Task: estimate the LAK result for Al4BSb5 in I-4m2.
Answer: unit cell volume (Z = 2) 565.8 Å³ and volume per atom 28.29 Å³